Calculated properties

BaCu8In7O15F [No. 8] | HSE06 | magnetic moment 0.00 μB per formula unit
SnW3O9 [No. 63] | r2SCAN | magnetic moment 0.00 μB per formula unit
Sr2VO3 [P-3m1] | HSE12s (remark: not the ground state) | magnetic moment 3.0 μB per formula unit
ZnCN2 [No. 166] | r2SCAN+rVV10 | magnetic moment 0.00 μB per formula unit
α-LiUO2(AsO4) [P-1] | r2SCAN+rVV10 | magnetic moment 0.00 μB per formula unit
spinel MgCr2O4 | r2SCAN | magnetic moment 0.00 μB per formula unit
YGaGe [No. 156] | r2SCAN | magnetic moment 0.00 μB per formula unit
ZrI2 [No. 160] | HSE06+D3 | magnetic moment 0.00 μB per formula unit
CsTlRuO4 [No. 82] | r2SCAN+rVV10 | magnetic moment 0.00 μB per formula unit
TiCrFe2S4 [No. 10] | LAK (remark: doubtful; another spin order may be lower) | magnetic moment 8.00 μB per formula unit
KSr4Co10As10 [I4/m] | PBE (remark: another spin order may be lower) | magnetic moment 4.40 μB per formula unit
CaNi(OH)6 [No. 146] | r2SCAN+rVV10 | magnetic moment 0.00 μB per formula unit
KLu2Te4 [No. 166] | r2SCAN | magnetic moment 0.00 μB per formula unit
Ag2MgTiS4 [No. 12] | r2SCAN | magnetic moment 0.00 μB per formula unit
Li2CrI4 [No. 12] | r2SCAN+rVV10 | magnetic moment 0.00 μB per formula unit
MnVF7 [No. 12] | r2SCAN+U (remark: the magnetic order is undecided) | magnetic moment 3.00 μB per formula unit